Calculated properties

compound  space group  functional  result
Mn2Ba2S5  P4/mmm  r2SCAN+SOC  MAE density 0.078 MJ/m³; magnetocrystalline anisotropy (MCA) 0.053 meV per magnetic atom
IrMnBaP2  I-4m2  r2SCAN+SOC  MAE density -9.27 MJ/m³; magnetocrystalline anisotropy (MCA) -5.8 meV per magnetic atom
PtNiCo4  Pmmm  r2SCAN+SOC  MAE density 3.23 MJ/m³; magnetocrystalline anisotropy (MCA) 0.28 meV per magnetic atom; magnetic anisotropy field HK 5.5 T; dimensionless magnetic hardness (κ) 1.38; BH_max limit 426 kJ/m³; μ₀M_spin 1.46 T
Nb3CrSe6  P1  r2SCAN+SOC  MAE density 0.042 MJ/m³; magnetocrystalline anisotropy (MCA) 0.056 meV per magnetic atom; μ₀M_spin 0.17 T